Calculated properties

r2SCAN+rVV10 run on (NH4)3KCu2Cl8·4H2O [P-4] finished: electron DOS effective mass = 15 m₀, effective density of states in the conduction band at room temperature = 1.5e+21 per cm³, gap to the next-higher conduction band in the same spin channel = 0.00 eV, energy separation to the opposite-spin conduction band minimum = 3.33 eV, effective mass of holes = 2.6 m₀, effective hole mass for density of states calculations = 1.5 m₀
DFT (PBEsol) run on CuPt6Zr [P4/mmm] finished: formation energy from the elements = -0.6 eV atom⁻¹
HSE06+BSE run on SrThBr6 [R-3], -1% biaxial strain in the (0001) plane (remark: doubtful) finished: lowest direct exciton binding energy = 1.592 eV, lowest optically allowed excitonic transition energy = 4.018 eV, n_BSE(589 nm) = 1.981
rev-vdW-DF2 run on Al6Te2Se3S [P3m1], -2% (0001) biaxial strain finished: effective mass of electrons = 0.42 m₀
DFT (r2SCAN) run on SrSeO3 [Pnma] finished: static dielectric constant ε_0 = 11
r2SCAN+rVV10 run on SnCs2IBr5 [I4mm] finished: hole effective mass m_h* in the (001) plane = 2.1 m₀, c-axis hole effective mass = 0.83 m₀
spin-polarised G0W0@HSE06 (with r2SCAN+U's spin-orbit coupling added) run on Ni4BaO8 [R-3m] finished: exchange splitting of the conduction band minimum from G0W0 on top of HSE06 including spin-orbit coupling = 0.00 eV, G0W0(HSE06) quasiparticle gap including SOC = 2.01 eV, HSE06+G0W0+SOC energy of the lowest empty d level relative to the conduction band minimum = 0.00 eV
DFT (r2SCAN) run on ZnK2Cl2F2 [I4/mmm] finished: computed band gap = 5.0 eV
DFT (r2SCAN) run on Sn2La2SiO9 [C2/m] finished: calculated density = 6.08 g/cc, decomposition energy (negative if stable) = 40 meV/atom, cohesive energy of the solid = 6.02 eV atom⁻¹
DFT (r2SCAN) run on Sr5Ti2N6 [P-1] finished: effective mass of electrons = 0.65 m₀
r2SCAN with HSE06 band edges run on Sr2Sc2B4O11 [P-1], V_{O} center, Wyckoff position 2i (0.04, 0.24, 0.56), at the chemical potential limit that most favours the defect finished: formation energy for E_F in the middle of the band gap = 1.09 eV
BEEF-vdW run on Ga2ZnGeO6 [P-3m1] finished: C44 = 15.63 GPa, ν_H = 0.265
r2SCAN+rVV10 run on YbCaK2Sb2 [P-4m2] finished: m_e* in the ab plane = 0.77 m₀, effective mass of electrons along the crystallographic c axis = 0.55 m₀
DFT (r2SCAN) run on VGaF6 [R-3], +2.25% biaxial strain in the (0001) plane finished: minimum optical phonon frequency ω_min at the Γ point (imaginary modes negative) = 119.3 cm⁻¹
r2SCAN+U run on Mn2CaO4 marokite, for T = 600 K finished: a-axis phonon thermal conductivity κ_ph = 2.6 W m-1 K-1, lattice thermal conductivity along the b axis = 2.9 W m-1 K-1, lattice thermal conductivity along the c axis = 4.1 W m-1 K-1
hybrid DFT (HSE06) run on HgK2Te2 [C2/m] finished: cell parameter a = 7.237 Å, lattice constant b = 7.163 Å, unit-cell edge length c = 9.358 Å, calculated density = 3.850 g/cc, average nearest-neighbour interatomic distance = 3.003 Å, β (conventional cell) = 108.3 °
r2SCAN + spin-orbit coupling run on CuBiOSe [P4/nmm], holes (remark: The undoped crystal's own electrons and holes change the coefficient by 10 μV/K or more up to 10¹⁸ per cm³ at 300 K, up to 10²⁰ at 600 K and up to 10²⁰ at 900 K, and the second set's often at heavier doping and lower temperature too. Those values, of which some even have their sign reversed, hang on the gap, and on giving electrons and holes the same relaxation time. r2SCAN usually makes a gap too narrow. HSE06 gives these bands a gap of 0.72 eV) finished: peak thermoelectric power factor per relaxation time at room temperature = 33 ×10¹⁰ W/(m K² s), peak thermoelectric power factor per relaxation time at 600 K = 50 ×10¹⁰ W/(m K² s), peak thermoelectric power factor per relaxation time at 900 K = 59 ×10¹⁰ W/(m K² s)
DFT (r2SCAN) run on ZrAl [P4/mmm] finished: Fermi-level density of states = 0.68 per eV per atom
r2SCAN+U run on Fe3Li3O8 [C2/m] finished: average volume per atom = 10 A^3/atom
r2SCAN+U run on Cu3SnBr2F6 [C2/m] finished: spin polarization of the current = -94 %
DFT (r2SCAN) run on L10 AgPd, (101)-oriented surface finished: surface energy σ = 1.2 J/m2
r2SCAN+rVV10 run on AuPt3Ba2Sb4 [P-4m2] finished: n(Ba 5p) per atom summed over filled states = 6.0, Ba 5p-band center vs. E_F (occupied states) = -13.47 eV, n(Pt 5d) per atom summed over filled states = 9.2, Pt 5d-band center vs. E_F (occupied states) = -3.40 eV, n(Au 5d) per atom summed over filled states = 9.7, Au 5d-band center vs. E_F (occupied states) = -4.87 eV
r2SCAN with HSE06 band edges run on Pb2(SO4)F2 [C2/c], Dy on Pb's site, in the growth that favours it most finished: formation energy for E_F in the middle of the band gap = 0.85 eV
DFT (LDA) run on Pt2NiTe6 [R-3] finished: DOS within ~0.4 eV of E_F = 0.456 states/eV per atom, mixing energy relative to PtTe2 and NiTe2 in the P-3m1 structure = 6.395 meV/atom